Simulation summary

Within r²SCAN+rVV10, BiSc3Te2 (space group I4/mmm) is found to have a real dielectric function ε1(633 nm) of 4.3 and an imaginary relative permittivity (2nk) at 633 nm of 7.6. Within r2SCAN, Sr3Pd6PtB2 (space group R-3m) is found to have a density of states at the Fermi level of 0.19 per eV per atom. Within HSE06, Al2Ga2SbAs3 (space group Pmm2) (+1.5% biaxial strain in the (001) plane, other dimensions held) is found to have a computed Eg (direct) of 1.213 eV, an energy difference ΔE with respect to the unstrained lattice of 5.193 meV per atom and a direction-averaged in-plane stress σip (positive for tension) of 2.200 GPa. Within HSE06, AuAgSn (space group F-43m) is found to have a DOS near EF (about ±0.2 eV) of 0.308 states/eV per atom and a mean magnitude of the group velocity on the Fermi surface of 13.41 10⁵ m/s. Within r²SCAN shifted to the HSE06 gap, Mg3Hf2ZrN6 (space group C2/m) is found to have a computed absorption threshold measured from the band-gap energy of 1.17 eV, a photon energy hν at the 10 per micron onset of direct absorption of 3.37 eV, a linear absorption coefficient (direct transitions, 589 nm) of 0.00 per μm and a η_max of an ideal 0.5 μm thick solar cell (direct transitions only) of 1.4 %. Within HSE06 + spin-orbit coupling, n-type carriers in InSb3S6 (space group P21/m) is found to have a maximum PF/τ at 300 K of 9.2 ×10¹⁰ W/(m K² s), a maximum PF/τ at 600 K of 15 ×10¹⁰ W/(m K² s) and a maximum PF/τ at 900 K of 25 ×10¹⁰ W/(m K² s). ZrPd14Ag (space group P4/mmm) was studied in r2SCAN, where its nearest-neighbour spacing d(Pd–Pd) equals 2.77 Å, its nearest-neighbour bond length d(Zr–Pd) equals 2.78 Å and its nearest-neighbour bond length d(Pd–Ag) equals 2.79 Å. Within LDA, the (11-1) surface of NaHgGe (space group P21/c) is found to have a surface formation energy of 0.58 J/m². Within HSE06 + spin-orbit coupling, Sr2ZnSbP (space group Cmc21) is found to have a ratio of c-axis electrical conductivity to relaxation time at 300 K without doping of 7.2e-06 ×10¹⁸ per Ω m s, a ratio of c-axis electrical conductivity to relaxation time at 600 K without doping of 0.0083 ×10¹⁸ per Ω m s and a ratio of c-axis electrical conductivity to relaxation time at 900 K without doping of 0.11 ×10¹⁸ per Ω m s. Within HSE06, GdY2Sc3O6(O2)3 (space group Cm) is found to have a computed minimum direct energy gap of 4.47 eV. Within r2SCAN, Cu3AsSe3S (space group Cm) (300 K) is found to have a lattice thermal conductivity (kL) of 3.9 W m-1 K-1, an isotopically pure lattice thermal conductivity of 3.9 W m-1 K-1, a κ_lat (grain size 100 nm) of 2.0 W m-1 K-1, a lattice component of thermal diffusivity of 2.0 mm²/s, a CV/V of 1.91 MJ/(m³ K) and an anharmonic phonon line width in % of frequency (heat-capacity-weighted average) of 3.2. BiScWO6 (space group P-31c) was studied in r2SCAN, where its volume per atom equals 13.3 Å3/atom.